Simulation summary

tetragonal BaGd<sub>2</sub>Mn<sub>2</sub>O<sub>7</sub> (P4<sub>2</sub>/mnm)
functional: r²SCAN+U
permittivity at 633 nm (ε1): 1.3
permittivity at 633 nm (ε2): 2.2

tetragonal Sr<sub>2</sub>MgWO<sub>6</sub>
functional: r²SCAN
mean on site force constant (Sr): 100 N/m
mean on site force constant (Mg): 182 N/m
mean on site force constant (W): 655 N/m
mean on site force constant (O): 212 N/m

tetragonal Ba<sub>2</sub>Pt<sub>4</sub>AgSb<sub>3</sub> (P-4m2)
functional: r²SCAN
volume: 23.8 Å³/atom

tetragonal Ti<sub>10</sub>ZnSb<sub>5</sub> (I422)
functional: r²SCAN
electrons per atom (filled shells, Ti 3d): 3.1
band centre from the Fermi level (filled shells, Ti 3d): -1.47 eV
electrons per atom (filled shells, Zn 3d): 9.9
band centre from the Fermi level (filled shells, Zn 3d): -7.50 eV
electrons per atom (filled shells, Sb 5s): 1.5
band centre from the Fermi level (filled shells, Sb 5s): -10.59 eV

triclinic Ag<sub>10</sub>Ge<sub>4</sub>O<sub>13</sub> (P-1)
functional: r²SCAN shifted to the HSE06 gap
calculated onset above band gap: 0.45 eV
onset of direct absorption at 10 per μm: 2.97 eV
direct absorption at 589 nm: 4.3 per μm
efficiency of an ideal solar cell 0.5 μm thick by direct absorption: 21.3 %

tetragonal FeSb<sub>2</sub>O<sub>6</sub> (P4<sub>2</sub>/mnm)
functional: r²SCAN
bulk modulus: 191 GPa

tetragonal CaLa<sub>2</sub>Pd<sub>3</sub> (P4/mmm)
functional: r²SCAN
energy of formation: -0.75 eV/atom

monoclinic V<sub>5</sub>W<sub>2</sub>Mo<sub>4</sub> (C2/m)
functional: r²SCAN
absorption of a small sphere in water (400 to 700 nm): 10 μm²/μm³
absorption of a small sphere in water (700 to 1350 nm): 4.0 μm²/μm³

monoclinic SrCa<sub>6</sub>Ag<sub>2</sub> (C2/m), (0 1 0) surface plane, SrCa<sub>6</sub>Ag<sub>2</sub>-terminated, with SrCa<sub>6</sub>Ag<sub>2</sub> beneath
functional: r²SCAN
work function: 2.80 eV

monoclinic La<sub>5</sub>O<sub>2</sub>NS<sub>4</sub> (C2/m), V<sub>O</sub> defect, Wyckoff position 4i (0.5, 0, 0.09), at the chemical potential limit that most favours the defect
functional: r²SCAN with HSE06 band edges
remark: further charges may be stable
formation energy with Fermi level at valence band top (charge +2): -2.31 eV
formation energy with Fermi level at valence band top (charge +1): -0.99 eV
formation energy with Fermi level at valence band top (charge 0): 1.15 eV

majindeite (Mg<sub>2</sub>Mo<sub>3</sub>O<sub>8</sub>), V<sub>Mo</sub> defect, optimal growth conditions for forming the defect
functional: r²SCAN with HSE06 band edges
formation energy with Fermi level in mid gap: 2.27 eV

monoclinic Dy<sub>5</sub>Mo<sub>2</sub>O<sub>12</sub> (C2)
functional: r²SCAN+U
Neel temperature without 4f moments: 3.7 K
mean field temperature without 4f moments: 12 K
Curie Weiss temperature without 4f moments: -11 K
magnon bandwidth: 7.0 meV
fastest magnon speed: 5.1 km/s
slowest magnon speed: 0.25 km/s